K$_3$ErOs$_2$O$_9$ in P-3m1
functional: DFT (r2SCAN)
M$_{tot}$ (excl. 4f): 0.00 μB per formula unit

Zr$_4$In$_2$AlGa in Cmmm, SL with (m, n) = (2, 2)
functional: DFT (r2SCAN)
remark: doubtful: differences from other cells or methods may come from unequal k-meshes, smearings or other settings
589 nm reflectivity: 45.91 %
optical constant n at 589 nm: 2.972
k at 589 nm: 2.490
optical constant n at 193 nm: 1.565
k at 193 nm: 2.527

MgRhSi in P4/nmm
functional: DFT (r2SCAN)
Rh–Si nearest-neighbor distance: 2.41 Å
Mg–Si nearest-neighbor distance: 2.74 Å

Ta$_2$MoFe$_6$ in I4$_1$/amd
functional: DFT (r2SCAN)
max. atomic moment: 2.52 μ_B
J$_s$: 1.38 T
unsigned degree of spin polarisation at E$_F$: 27 %
energy advantage of parallel spin alignment over the best alternative arrangement: 138 meV per magnetic atom

Cu$_{11}$Mg$_4$O$_{15}$ in Pmm2
functional: r²SCAN+U
Cu–O nearest-neighbor distance: 1.92 Å
Mg–O nearest-neighbor distance: 2.01 Å

Zr2Ni2Si3 in P21/m
functional: hybrid DFT (HSE06)
average DOS within approximately ±0.4 eV of the Fermi level: 0.302 states/eV per atom

(1 0 -1) HgIn$_4$Te$_2$Se surface in P2/m, outermost layer In, subsurface TeSe and, on the other side, outermost layer In, subsurface HgTe
functional: r²SCAN+rVV10
γ$_{avg}$: 0.40 J m-2
half the trace of the mean surface stress tensor (tensile positive): 0.9 N/m

Au2Sb in Cmcm, 121Sb Mössbauer spectrum
functional: DFT (r2SCAN)
antimony isomer shift referenced to InSb: -3.00 mm/s
quadrupole coupling eQV_zz at the Sb site: 4.38 mm/s
EFG tensor eigenvalue V$_{zz}$ for Sb: -10.0 ×10²¹ V/m²
asymmetry parameter of the electric field gradient at Sb: 0.03

YbRhCu in Imma
functional: DFT (r2SCAN)
shortest Cu–Cu distance: 2.48 Å
Rh–Cu nearest-neighbor distance: 2.61 Å
Yb–Rh nearest-neighbor distance: 2.97 Å

(10-14) rhombohedral LaCuO$_3$ surface, outermost layer O, subsurface LaCuO
functional: DFT (r2SCAN)
mean in-plane tensile surface stress: 1.6 N/m

Sc$_3$NiIr$_2$Al$_3$ in P-62m
functional: DFT (r2SCAN)
bare conduction-electron plasma energy E$_p$: 4.13 eV
minimum unscreened plasma energy over polarizations: 2.72 eV
first (lowest) plasmon energy: 15.71 eV
plasmonic FOM (−Re ε/Im ε) at 633 nm: 0.15
solar energy absorption of an opaque layer: 38 %
luminous transmittance of a 10 nm thick film: 22 %

SrTa$_2$S$_5$O in Cm, under uniaxial strain of -1% in the [001] direction
functional: SevenNet-l3i5 (machine-learned potential)
strain energy per atom: 0.235 meV per atom
stress along the uniaxial loading direction (positive for tension): -0.323 GPa

Nb5GaSn2 in I4/mcm, dilute Cu solute
functional: DFT (r2SCAN)
remark: it replaces Ga
E$_{sol}$ at the solubility limit: 0.29 eV
volume change: -2.1 Å³ per solute atom

Na2H4AlO4Cl in P4/nmm
functional: evGW0@r²SCAN
calculated bandgap energy: 8.28 eV

C$_{20}$H$_{12}$Cl$_4$N$_2$O$_2$ in P-1
functional: hybrid DFT (HSE06)
calculated lowest direct bandgap: 4.22 eV
calculated electronic band gap E$_g$ with SOC included: 4.22 eV

TaNb$_2$Mo in P4/mmm
functional: DFT (r2SCAN)
interband ε$_2$ at 0.5 eV: 41
interband ε$_2$ at 0.75 eV: 27
interband ε$_2$ at 1 eV: 28
interband ε$_2$ at 1.25 eV: 19
interband ε$_2$ at 1.5 eV: 19
interband ε$_2$ at 2 eV: 22